First-principles data

Tl2ZnBr4 (P212121) by r²SCAN+rVV10 -> ρ_calc 5.84 g/cm3, energy relative to the most stable decomposition products 10 meV atom⁻¹, cohesive energy 2.75 eV/atom
Pu2O3 (P-3m1) by r²SCAN -> ρ_calc 11.91 g/cm3, cohesive energy 6.37 eV/atom; vs experiment: density 11.47 g/cm³ (β, theoretical (X-ray) density)
FeCo3CuAl3 (R-3m) by r²SCAN -> ρ_calc 6.66 g/cm3, energy relative to the most stable decomposition products 51 meV atom⁻¹, cohesive energy 4.55 eV/atom, total density of states (TDOS) at EF 0.37 per eV per atom
InSeF (C2/m) by r²SCAN+rVV10 -> ρ_calc 5.58 g/cm3, energy relative to the most stable decomposition products 38 meV atom⁻¹, cohesive energy 3.68 eV/atom
Zr4RhCu (I422) by r²SCAN -> ρ_calc 7.61 g/cm3, cohesive energy 5.71 eV/atom, total density of states (TDOS) at EF 1.07 per eV per atom
Sb2SiO5 (P21/c) by PBEsol -> ρ_calc 4.56 g/cm3
Pd6Bi3Sb (Pmm2) by r²SCAN -> ρ_calc 11.59 g/cm3, energy relative to the most stable decomposition products 62 meV atom⁻¹, cohesive energy 3.69 eV/atom, total density of states (TDOS) at EF 0.41 per eV per atom
MnFeSb (P4/nmm) by PBE -> ρ_calc 7.959 g/cm3, mean nearest-neighbour distance 2.571 Å, cell length a 4.011 Å, lattice constant c 6.030 Å, avg. NN distance at the Sb site (9 neighbors) 2.725 Å